formula, space group, theory, atomic volume [Å³ per atom]
Cs4OF, C2/m, r2SCAN+rVV10, 45